Simulation summary

According to r2SCAN+U, orthorhombic SrMn3(PO4)3 [Imma] has a shear modulus of 49.8 GPa, an elastic modulus of 129 GPa, a Poisson's ratio ν of 0.30, a density ρ of 3.75 g cm⁻³, a bulk modulus B of 106 GPa and a Ranganathan–Ostoja-Starzewski anisotropy index of 0.15. At the PBEsol level, AgAuIn2Te4 [Fmm2] (remark: doubtful) shows an εs of 13. According to r2SCAN+U, orthorhombic Na2TiCl4 [Pbam] has a F_vib(50 K) of 29 meV/atom, a F_vib(100 K) of 25 meV/atom, a F_vib(200 K) of 5 meV/atom, a F_vib(298 K) of -26 meV/atom, a F_vib(600 K) of -165 meV/atom and a F_vib(1000 K) of -408 meV/atom. At the HSE06 level, a calcium interstitial defect (Ca_i) in amorphous SiNO (atomic ratio Si:N:O = 40:40:20) (remark: this method missed its lab check in oxides; a learned potential made the glass; only 2 of 6 sites gave a value) shows a σ[ε_vert(+2→+1) − E_VBM] over sites of 0.07 eV. According to HSE06 with r2SCAN's spin-orbit shift, GaS/WSi2N4 bilayer has a theoretical Eg(WSi2N4) of 2.730 eV and a theoretical Eg(GaS) of 3.297 eV. According to r²SCAN, hexagonal Er2CoAl3 [P63/mmc] has a paramagnetic Curie temperature θp with 4f moments omitted of -80 K. According to r2SCAN+rVV10, a (10-11)-oriented hexagonal Y3GeN2 surface [P63/mmc] has a surface energy per unit area of 1.6 J m-2. According to r²SCAN, trigonal ordered Sn0.5Ge0.4375Si0.0625 [P3m1] (under biaxial strain of +0.5% in the (11-20) plane) has a density of states within about 0.4 eV of the Fermi energy of 0.117 states/eV per atom, an energy relative to the unstrained structure of 0.421 meV/atom and a mean in-plane stress σ∥ (positive = tensile) of 0.564 GPa. According to r2SCAN+rVV10, rhombohedral NbMo2Se4S2 [R3m] has a d ln M/d ln V of 1.22 and a bulk modulus B of 39.4 GPa. According to r2SCAN+rVV10, KInTe2 [I4/mcm] has a shear modulus of 14 GPa and an elastic modulus of 34.5 GPa. According to r²SCAN, a (122)-oriented orthorhombic TaNb12In3 surface [Pmmm] has a surface energy per unit area of 2.2 J m-2. At the r²SCAN level, orthorhombic Cu2ZnSiTe2S2 [Fmm2] shows a theoretical minimum vertical band gap in the presence of SOC of 0.42 eV.